r2SCAN predicts that cubic Ag2 F4 Li1 (No. 227) has a unit cell volume of 760.8 Å³, a number of atoms in the cell of 56 and a volume per atom of 13.59 Å³.
r2SCAN+U gives K4UTa3O12 (Im-3m) a unit cell volume of 540.4 Å³, a number of formula units Z of 2 and a volume per atom of 13.51 Å³.
PBEsol predicts that ZrTa5Nb4 (P4/mmm) has a cell volume V of 180.5 Å³ and a number of formula units Z of 1.
LDA gives tetragonal B2 N1 P1 (No. 115) a unit cell volume of 33.83 Å³ and a number of atoms in the cell of 4.
rev-vdW-DF2 gives monoclinic Ga5 In1 Se3 Te3 (No. 8) a volume of the unit cell of 689.4 Å³ and a number of formula units Z of 2.
PBEsol gives tetragonal Al3 B1 N2 P2 (No. 115) a unit cell volume (8 atoms) of 102.7 Å³.
PBEsol predicts that trigonal C5 Hf2 Si3 (No. 156) has a unit cell volume of 125.1 Å³, a number of atoms in the cell of 10 and a volume per atom of 12.51 Å³.
MACE-MPA-0 (machine-learned potential) gives MgSn2O5 (Cmcm) a volume of the unit cell of 428.5 Å³ and a number of formula units Z of 4.
r2SCAN predicts that tetragonal Cd1 Ge1 O4 Rb2 (No. 82) has a unit cell volume of 285.4 Å³ and a number of atoms in the cell of 16.
PBE gives W4Re (R-3m) a cell volume V (hexagonal axes) of 236.8 Å³, a number of atoms in the cell of 15 and a volume per atom of 15.79 Å³.
r2SCAN+rVV10 predicts that tetragonal Ga1 I1 O6 Zn1 (No. 102) has a unit cell volume of 189.7 Å³ and a number of formula units Z of 2.
r2SCAN gives orthorhombic Al5 Nb1 (No. 38) a unit-cell volume of 193.8 Å³ and a number of formula units Z of 2.
r2SCAN+rVV10 predicts that C10H8F5O4Re (P-1) has a unit cell volume (Z = 2) of 557.8 Å³ and a volume per atom of 9.960 Å³.
HSE06 predicts that trigonal Be1 Cd2 Te6 Zn3 (No. 156) has a unit cell volume (Z = 1) of 359.0 Å³ and a volume per atom of 29.91 Å³.
PET-MAD-S 1.6 (machine-learned potential) gives orthorhombic At2 H4 Li5 Na1 (No. 21) a volume of the unit cell of 386.5 Å³, a number of atoms in the cell of 24 and a volume per atom of 16.10 Å³.
PET-MAD-S 1.6 (machine-learned potential) gives trigonal Ag2 Ca1 Sn2 Y1 (No. 164) a cell volume V of 145.9 Å³, a number of atoms in the cell of 6 and a volume per atom of 24.32 Å³.
r2SCAN+D3(BJ) predicts that trigonal Se1 Te1 W1 (No. 164) has a volume of the unit cell (6 atoms) of 137.6 Å³.
PET-MAD-S 1.6 (machine-learned potential) gives monoclinic Ge2 N8 Si3 Zr1 (No. 6) a volume of the unit cell of 169.9 Å³ and a number of formula units Z of 1.
PBEsol predicts that cubic Fe1 Pd1 (No. 221) (remark: not the ground state) has a unit-cell volume (Z = 1) of 27.00 Å³.
PBEsol gives Ta3Rh (Pm-3n) a unit cell volume of 133.5 Å³ and a number of formula units Z of 2.
HSEsol predicts that beta-RuP4 has a unit-cell volume (15 atoms) of 226.5 Å³.
r2SCAN+U predicts that tetragonal Cu1 K1 O1 (No. 139) has a volume of the unit cell (Z = 8) of 469.0 Å³.
r2SCAN gives orthorhombic Mo1 Pt4 (No. 71) a unit cell volume of 152.1 Å³ and a number of atoms in the cell of 10.
PBE predicts that tetragonal Ag1 In1 Te2 (No. 113) has a volume of the conventional unit cell of 238.8 Å³ and a number of formula units Z of 2.
PET-OMat-S (machine-learned potential) gives NiCuAl (Imm2) a unit cell volume (6 atoms) of 72.41 Å³ and a volume per atom of 12.07 Å³.
PBEsol gives orthorhombic In3 Nb5 (No. 65) a volume of the unit cell of 297.7 Å³ and a number of formula units Z of 2.
HSE06 gives rhombohedral Au3 K1 Na2 P1 Sb1 (No. 160) a unit cell volume (hexagonal axes) of 612.6 Å³ and a number of formula units Z of 3.
PBEsol predicts that monoclinic Fe2 O7 V2 (No. 15) has a cell volume V of 578.7 Å³, a number of atoms in the cell of 44 and a volume per atom of 13.15 Å³.
BEEF-vdW gives tetragonal Au6 Ga1 Nb1 (No. 123) a unit-cell volume of 147.7 Å³, a number of atoms in the cell of 8 and a volume per atom of 18.47 Å³.
r2SCAN gives CrTiVTe4 (Cm) a unit-cell volume of 350.6 Å³ and a number of atoms in the cell of 14.
OFR2 gives cubic Cu1 S1 (No. 216) a conventional cell volume of 136.1 Å³, a number of formula units Z of 4 and a volume per atom of 17.02 Å³.
r2SCAN predicts that hexagonal Mo1 N2 Zr1 (No. 194) has a unit cell volume (8 atoms) of 87.92 Å³.